Computed values

Within r2SCAN meta-GGA, Ni₂NbGa (P6₃/mmc) is found to have a nickel electric field gradient (Vzz) of 0.16 ×10²¹ V/m², an asymmetry parameter of the electric field gradient at Ni of 0.00, a Ni quadrupolar coupling constant CQ (absolute value) of 0.642 MHz, a highest-frequency Ni NQR line of 0.321 MHz, a niobium electric field gradient (Vzz) of -8.35 ×10²¹ V/m² and an asymmetry parameter of the electric field gradient at Nb of 0.00.

Within r2SCAN meta-GGA, Mg₃NiPt₂In₃ (P-62m) is found to have a magnesium electric field gradient (Vzz) of 0.92 ×10²¹ V/m², an asymmetry parameter of the electric field gradient at Mg of 0.96, a Mg quadrupolar coupling constant CQ (absolute value) of 4.42 MHz, a highest-frequency Mg NQR line of 1.18 MHz, a nickel electric field gradient (Vzz) of 3.10 ×10²¹ V/m² and an asymmetry parameter of the electric field gradient at Ni of 0.00.

BaIr₂Si₂ (Fddd) was studied in r2SCAN meta-GGA, where its barium electric field gradient (Vzz) equals 11.5 ×10²¹ V/m², its asymmetry parameter of the electric field gradient at Ba equals 0.56, its Ba quadrupolar coupling constant CQ (absolute value) equals 65.7 MHz, its highest-frequency Ba NQR line equals 34.6 MHz, its silicon electric field gradient (Vzz) equals 5.05 ×10²¹ V/m² and its asymmetry parameter of the electric field gradient at Si equals 0.60.

Within r2SCAN meta-GGA, V₄FeGaC₂ (P-6m2) is found to have a carbon electric field gradient (Vzz) of 0.07 ×10²¹ V/m² and an asymmetry parameter of the electric field gradient at C of 0.00.

Ag₂AlF₅ (Cmcm) was studied in r2SCAN meta-GGA, where its silver electric field gradient (Vzz) equals -6.83 ×10²¹ V/m², its asymmetry parameter of the electric field gradient at Ag equals 0.58, its aluminum electric field gradient (Vzz) equals 1.54 ×10²¹ V/m², its asymmetry parameter of the electric field gradient at Al equals 0.02, its Al quadrupolar coupling constant CQ (absolute value) equals 5.46 MHz and its highest-frequency Al NQR line equals 1.64 MHz.

ZrCu (Pnma) was studied in r2SCAN meta-GGA, where its zirconium electric field gradient (Vzz) equals -5.30 ×10²¹ V/m², its asymmetry parameter of the electric field gradient at Zr equals 0.49, its Zr quadrupolar coupling constant CQ (absolute value) equals 22.6 MHz, its highest-frequency Zr NQR line equals 6.49 MHz, its copper electric field gradient (Vzz) equals 3.77 ×10²¹ V/m² and its asymmetry parameter of the electric field gradient at Cu equals 0.24.

Zr7Bi2 (P-62m) was studied in r2SCAN meta-GGA, where its bismuth electric field gradient (Vzz) equals 5.37 ×10²¹ V/m², its asymmetry parameter of the electric field gradient at Bi equals 0.00, its Bi quadrupolar coupling constant CQ (absolute value) equals 54.8 MHz and its highest-frequency Bi NQR line equals 9.14 MHz.

LiBe₂AlSe₄ (I-42m) was studied in r2SCAN meta-GGA, where its lithium electric field gradient (Vzz) equals -0.025 ×10²¹ V/m², its asymmetry parameter of the electric field gradient at Li equals 0.00, its Li quadrupolar coupling constant CQ (absolute value) equals 0.024 MHz, its highest-frequency Li NQR line equals 0.012 MHz, its beryllium electric field gradient (Vzz) equals 0.098 ×10²¹ V/m² and its asymmetry parameter of the electric field gradient at Be equals 0.00.

charge-disproportionated CaFeO₃ was studied in r²SCAN+U, where its calcium electric field gradient (Vzz) equals -1.95 ×10²¹ V/m², its asymmetry parameter of the electric field gradient at Ca equals 0.66, its Ca quadrupolar coupling constant CQ (absolute value) equals 1.93 MHz and its highest-frequency Ca NQR line equals 0.394 MHz.

TiPd14Ag (P4/mmm) was studied in r2SCAN meta-GGA, where its titanium electric field gradient (Vzz) equals -1.22 ×10²¹ V/m², its asymmetry parameter of the electric field gradient at Ti equals 0.00, its Ti quadrupolar coupling constant CQ (absolute value) equals 7.26 MHz, its highest-frequency Ti NQR line equals 1.56 MHz, its silver electric field gradient (Vzz) equals 1.47 ×10²¹ V/m² and its asymmetry parameter of the electric field gradient at Ag equals 0.00.

Within r2SCAN meta-GGA, FePd6Te (P4/mmm) is found to have an iron electric field gradient (Vzz) of -0.11 ×10²¹ V/m², an asymmetry parameter of the electric field gradient at Fe of 0.00, a tellurium electric field gradient (Vzz) of 6.83 ×10²¹ V/m² and an asymmetry parameter of the electric field gradient at Te of 0.00.

BaIrAl₂ (R3m) was studied in r2SCAN meta-GGA, where its barium electric field gradient (Vzz) equals -22.3 ×10²¹ V/m², its asymmetry parameter of the electric field gradient at Ba equals 0.00, its Ba quadrupolar coupling constant CQ (absolute value) equals 127 MHz and its highest-frequency Ba NQR line equals 63.7 MHz.

Within r²SCAN+rVV10, RhBr2Cl (Fddd) is found to have a rhodium electric field gradient (Vzz) of -0.77 ×10²¹ V/m², an asymmetry parameter of the electric field gradient at Rh of 0.78, a bromine electric field gradient (Vzz) of -45.1 ×10²¹ V/m², an asymmetry parameter of the electric field gradient at Br of 0.25, a Br quadrupolar coupling constant CQ (absolute value) of 337 MHz and a highest-frequency Br NQR line of 170 MHz.

Within r2SCAN meta-GGA, TaVMn₂ (Pmma) is found to have a tantalum electric field gradient (Vzz) of -2.86 ×10²¹ V/m², an asymmetry parameter of the electric field gradient at Ta of 0.35, a Ta quadrupolar coupling constant CQ (absolute value) of 219 MHz, a highest-frequency Ta NQR line of 46.4 MHz, a vanadium electric field gradient (Vzz) of -0.50 ×10²¹ V/m² and an asymmetry parameter of the electric field gradient at V of 0.93.

C₆H₉AsO₆ (R3c) was studied in r²SCAN+rVV10, where its arsenic electric field gradient (Vzz) equals -25.7 ×10²¹ V/m², its asymmetry parameter of the electric field gradient at As equals 0.00, its As quadrupolar coupling constant CQ (absolute value) equals 193 MHz and its highest-frequency As NQR line equals 96.7 MHz.

Ba₂PdZn₆Ga (R-3m) was studied in r2SCAN meta-GGA, where its barium electric field gradient (Vzz) equals -8.83 ×10²¹ V/m², its asymmetry parameter of the electric field gradient at Ba equals 0.00, its Ba quadrupolar coupling constant CQ (absolute value) equals 50.4 MHz, its highest-frequency Ba NQR line equals 25.2 MHz, its palladium electric field gradient (Vzz) equals 1.57 ×10²¹ V/m² and its asymmetry parameter of the electric field gradient at Pd equals 0.00.

Within r2SCAN meta-GGA, BaAgMgF₇ (P2₁/c) is found to have a magnesium electric field gradient (Vzz) of -1.21 ×10²¹ V/m², an asymmetry parameter of the electric field gradient at Mg of 0.15, a Mg quadrupolar coupling constant CQ (absolute value) of 5.80 MHz and a highest-frequency Mg NQR line of 1.73 MHz.

Within r²SCAN+rVV10, CsScGe₂Br₈ (P-3) is found to have a cesium electric field gradient (Vzz) of -3.40 ×10²¹ V/m², an asymmetry parameter of the electric field gradient at Cs of 0.00, a Cs quadrupolar coupling constant CQ (absolute value) of 0.282 MHz, a highest-frequency Cs NQR line of 0.060 MHz, a scandium electric field gradient (Vzz) of 0.102 ×10²¹ V/m² and an asymmetry parameter of the electric field gradient at Sc of 0.00.

Mg8RuZn2 (C2/m) was studied in r2SCAN meta-GGA, where its ruthenium electric field gradient (Vzz) equals -2.46 ×10²¹ V/m², its asymmetry parameter of the electric field gradient at Ru equals 0.40, its Ru quadrupolar coupling constant CQ (absolute value) equals 27.3 MHz, its highest-frequency Ru NQR line equals 7.96 MHz, its zinc electric field gradient (Vzz) equals 3.11 ×10²¹ V/m² and its asymmetry parameter of the electric field gradient at Zn equals 0.48.

Within r2SCAN meta-GGA, TiTaCuAu (P4mm) is found to have a titanium electric field gradient (Vzz) of 1.49 ×10²¹ V/m², an asymmetry parameter of the electric field gradient at Ti of 0.00, a Ti quadrupolar coupling constant CQ (absolute value) of 8.92 MHz, a highest-frequency Ti NQR line of 1.91 MHz, a tantalum electric field gradient (Vzz) of 8.69 ×10²¹ V/m² and an asymmetry parameter of the electric field gradient at Ta of 0.00.

LaEuPt2Ge4 (Amm2) was studied in r2SCAN meta-GGA, where its lanthanum electric field gradient (Vzz) equals 3.75 ×10²¹ V/m², its asymmetry parameter of the electric field gradient at La equals 0.08, its La quadrupolar coupling constant CQ (absolute value) equals 18.7 MHz, its highest-frequency La NQR line equals 4.00 MHz and its europium electric field gradient (Vzz) equals 4.27 ×10²¹ V/m².

Cs₂Pa₃NpO₁₂ (R-3m) was studied in r2SCAN meta-GGA, where its cesium electric field gradient (Vzz) equals 0.88 ×10²¹ V/m², its asymmetry parameter of the electric field gradient at Cs equals 0.00, its Cs quadrupolar coupling constant CQ (absolute value) equals 0.073 MHz, its highest-frequency Cs NQR line equals 0.016 MHz, its protactinium electric field gradient (Vzz) equals 18.8 ×10²¹ V/m² and its asymmetry parameter of the electric field gradient at Pa equals 0.44.

Cs₅Sb₂Br₁₂ (C2/m) was studied in r²SCAN+rVV10, where its antimony electric field gradient (Vzz) equals -1.25 ×10²¹ V/m², its asymmetry parameter of the electric field gradient at Sb equals 0.17, its Sb quadrupolar coupling constant CQ (absolute value) equals 16.4 MHz and its highest-frequency Sb NQR line equals 4.89 MHz.

Y4Au3Si (Pmm2) was studied in r2SCAN meta-GGA, where its silicon electric field gradient (Vzz) equals -1.65 ×10²¹ V/m² and its asymmetry parameter of the electric field gradient at Si equals 0.39.

Gd3MoO7 (P212121) was studied in r²SCAN+U, where its molybdenum electric field gradient (Vzz) equals -4.81 ×10²¹ V/m², its asymmetry parameter of the electric field gradient at Mo equals 0.34, its Mo quadrupolar coupling constant CQ (absolute value) equals 2.56 MHz and its highest-frequency Mo NQR line equals 0.750 MHz.

Sc₂Zn₃Ge (Fmmm) was studied in r2SCAN meta-GGA, where its germanium electric field gradient (Vzz) equals 2.96 ×10²¹ V/m², its asymmetry parameter of the electric field gradient at Ge equals 0.08, its Ge quadrupolar coupling constant CQ (absolute value) equals 14.0 MHz and its highest-frequency Ge NQR line equals 2.33 MHz.

MgPd8Au2 (C2/m) was studied in r2SCAN meta-GGA, where its magnesium electric field gradient (Vzz) equals 0.11 ×10²¹ V/m², its asymmetry parameter of the electric field gradient at Mg equals 0.10, its Mg quadrupolar coupling constant CQ (absolute value) equals 0.537 MHz and its highest-frequency Mg NQR line equals 0.161 MHz.

Within r2SCAN meta-GGA, Y₃MgCo₈ (R3m) is found to have a magnesium electric field gradient (Vzz) of 0.02 ×10²¹ V/m².

ScCu₃Al₂ (P6₃/mmc) was studied in r2SCAN meta-GGA, where its scandium electric field gradient (Vzz) equals -1.09 ×10²¹ V/m², its asymmetry parameter of the electric field gradient at Sc equals 0.00, its Sc quadrupolar coupling constant CQ (absolute value) equals 5.78 MHz, its highest-frequency Sc NQR line equals 1.24 MHz, its aluminum electric field gradient (Vzz) equals 1.03 ×10²¹ V/m² and its asymmetry parameter of the electric field gradient at Al equals 0.00.

La₁₂Co₆Sb (Im-3) was studied in r2SCAN meta-GGA, where its lanthanum electric field gradient (Vzz) equals -7.50 ×10²¹ V/m², its asymmetry parameter of the electric field gradient at La equals 0.61, its La quadrupolar coupling constant CQ (absolute value) equals 37.4 MHz, its highest-frequency La NQR line equals 7.69 MHz, its cobalt electric field gradient (Vzz) equals -4.31 ×10²¹ V/m² and its asymmetry parameter of the electric field gradient at Co equals 0.03.

Sr2FeReO6 (C2/m) was studied in r²SCAN+U, where its strontium electric field gradient (Vzz) equals -3.96 ×10²¹ V/m², its asymmetry parameter of the electric field gradient at Sr equals 0.45, its Sr quadrupolar coupling constant CQ (absolute value) equals 29.2 MHz, its highest-frequency Sr NQR line equals 4.78 MHz, its iron electric field gradient (Vzz) equals 13.5 ×10²¹ V/m² and its asymmetry parameter of the electric field gradient at Fe equals 0.07.

Within r²SCAN+rVV10, GaSn₄Sb₅ (R3m) is found to have a gallium electric field gradient (Vzz) of -2.06 ×10²¹ V/m², an asymmetry parameter of the electric field gradient at Ga of 0.00, a Ga quadrupolar coupling constant CQ (absolute value) of 8.51 MHz and a highest-frequency Ga NQR line of 4.25 MHz.